First-principles data

formula  space group  case  experiment  functional  remark  result
tetragonal Nd4 O7 S3 Si2  I41/amd, no. 141  -  -  HSE06  4f levels left out  calculated E_gap 3.61 eV
orthorhombic Ga2 O3  Pnma, no. 62  -  Ga2 O3 (β, C2/m): smallest direct gap 4.9 eV (ARPES)  TASK  doubtful: the cells may differ in a second way, such as a distortion that only some of them made, so their differences needn't come from the stated change  calculated direct gap E_g,dir 3.441 eV
β-Ag2MoO4  -  conduction electrons  -  HSE06 + SOC  -  Seebeck coefficient at 300 K and a carrier concentration of 1e+18 cm⁻³ -474 uV/K; Seebeck coefficient at 300 K and a carrier concentration of 1e+19 cm⁻³ -280 uV/K; Seebeck coefficient at 300 K and a carrier concentration of 1e+20 cm⁻³ -116 uV/K; Seebeck coefficient at 300 K and a carrier concentration of 1e+21 cm⁻³ -91 uV/K
orthorhombic Ag1 Au5 Mg6  Cmmm, no. 65  -  -  r2SCAN  -  ρλ figure of merit along the worst transport axis 10.8 ×10⁻¹⁶ Ω m²